Within DFT (PBEsol), Pd5ZnI [P4/mmm] is found to have a heat of formation of -0.16 eV per atom.
Within r2SCAN meta-GGA, TmV31C31H [C2/m] is found to have a heat of formation of -0.52 eV per atom.
BiPS4 [Ibca] was studied in PBE+D3, where its heat of formation equals -0.35 eV per atom.
wakefieldite-(Nd) (NdVO4) was studied in PBE0, where its heat of formation equals -3.15 eV per atom.
Within HSE06+D3, AlNOF4 [P21] is found to have a heat of formation of -2.31 eV per atom.
Within PBEsol+SOC, beta′-Mg9Si5 (remark: doubtful: it includes the strain energy of another functional's geometry) is found to have a heat of formation of -0.13 eV per atom.
Hf3NbRu2 [I-4m2] was studied in r2SCAN meta-GGA, where its heat of formation equals -0.44 eV per atom.
Cu3Al [I4/mmm] was studied in HSE06 hybrid DFT, where its heat of formation equals -0.19 eV per atom. Experimentally, Cu3Al (phase not stated) has a formation enthalpy of -16.8 kcal/mol (298 K).
Within r2SCAN+rVV10, Ba2CuAl [R3m] is found to have a heat of formation of -0.10 eV per atom.
Sc3AsS2 [P-3m1] was studied in r2SCAN meta-GGA, where its heat of formation equals -1.95 eV per atom.
Within DFT (PBEsol), MgPb2SnSe4 [C2/m] is found to have a heat of formation of -0.67 eV per atom.
Within r2SCAN meta-GGA, CoGe2 [Cmce] is found to have a heat of formation of -0.01 eV per atom.